First-principles data

With r²SCAN+rVV10, we obtain for In2Te2S in Imm2 (at 300 K) an a-axis lattice thermal conductivity of a single 100 nm grain of 3.0 W/(m K), an intragrain lattice thermal conductivity along b for a grain size of 100 nm of 1.8 W/(m K) and a lattice contribution to the thermal conductivity along c within one grain of size 100 nm of 1.1 W/(m K).

With DFT (r2SCAN), we obtain for LuLiF4 in I41/a (at 300 K) an a-axis lattice thermal conductivity of a single 100 nm grain of 3.3 W/(m K), an intragrain lattice thermal conductivity along b for a grain size of 100 nm of 3.3 W/(m K) and a lattice contribution to the thermal conductivity along c within one grain of size 100 nm of 4.0 W/(m K).

With r²SCAN+rVV10, we obtain for ordered W0.25Mo0.75Se0.5S1.5 in P-6m2 (at 600 K) an a-axis lattice thermal conductivity of a single 100 nm grain of 25 W/(m K), an intragrain lattice thermal conductivity along b for a grain size of 100 nm of 25 W/(m K) and a lattice contribution to the thermal conductivity along c within one grain of size 100 nm of 0.33 W/(m K).

With DFT (r2SCAN), we obtain for TiSrSi3O9 in P-6c2 (at 300 K) an a-axis lattice thermal conductivity of a single 100 nm grain of 2.0 W/(m K), an intragrain lattice thermal conductivity along b for a grain size of 100 nm of 2.0 W/(m K) and a lattice contribution to the thermal conductivity along c within one grain of size 100 nm of 3.5 W/(m K).

Calculations on stannite-type ZnCu2SiS4 (at 600 K) with DFT (r2SCAN) yield an a-axis lattice thermal conductivity of a single 100 nm grain of 2.0 W/(m K), an intragrain lattice thermal conductivity along b for a grain size of 100 nm of 2.0 W/(m K) and a lattice contribution to the thermal conductivity along c within one grain of size 100 nm of 1.7 W/(m K).

With DFT (r2SCAN), we obtain for La2GeS5 in P21/c (at 300 K) an a-axis lattice thermal conductivity of a single 100 nm grain of 1.1 W/(m K), an intragrain lattice thermal conductivity along b for a grain size of 100 nm of 1.2 W/(m K) and a lattice contribution to the thermal conductivity along c within one grain of size 100 nm of 1.1 W/(m K).

With DFT (r2SCAN), we obtain for monoclinic ZnAs2 (at 300 K) an a-axis lattice thermal conductivity of a single 100 nm grain of 3.6 W/(m K), an intragrain lattice thermal conductivity along b for a grain size of 100 nm of 3.6 W/(m K) and a lattice contribution to the thermal conductivity along c within one grain of size 100 nm of 5.5 W/(m K).

Calculations on ZnLaPO in P4/nmm (at 600 K) with DFT (r2SCAN) yield an a-axis lattice thermal conductivity of a single 100 nm grain of 4.0 W/(m K), an intragrain lattice thermal conductivity along b for a grain size of 100 nm of 4.0 W/(m K) and a lattice contribution to the thermal conductivity along c within one grain of size 100 nm of 1.1 W/(m K).

With r²SCAN+rVV10, we obtain for In2BaSe2S2 in Cccm (at 300 K) an a-axis lattice thermal conductivity of a single 100 nm grain of 2.3 W/(m K), an intragrain lattice thermal conductivity along b for a grain size of 100 nm of 1.4 W/(m K) and a lattice contribution to the thermal conductivity along c within one grain of size 100 nm of 1.3 W/(m K).

With DFT (r2SCAN), we obtain for CuZnS2O8 in P21/c (at 600 K) an a-axis lattice thermal conductivity of a single 100 nm grain of 1.4 W/(m K), an intragrain lattice thermal conductivity along b for a grain size of 100 nm of 1.6 W/(m K) and a lattice contribution to the thermal conductivity along c within one grain of size 100 nm of 1.6 W/(m K).

With DFT (r2SCAN), we obtain for RuInSr2O6 in P21/c (at 600 K) an a-axis lattice thermal conductivity of a single 100 nm grain of 1.8 W/(m K), an intragrain lattice thermal conductivity along b for a grain size of 100 nm of 1.8 W/(m K) and a lattice contribution to the thermal conductivity along c within one grain of size 100 nm of 1.8 W/(m K).

Calculations on ScMgYS4 in Imma (at 300 K) with DFT (r2SCAN) yield an a-axis lattice thermal conductivity of a single 100 nm grain of 4.0 W/(m K), an intragrain lattice thermal conductivity along b for a grain size of 100 nm of 4.7 W/(m K) and a lattice contribution to the thermal conductivity along c within one grain of size 100 nm of 4.0 W/(m K).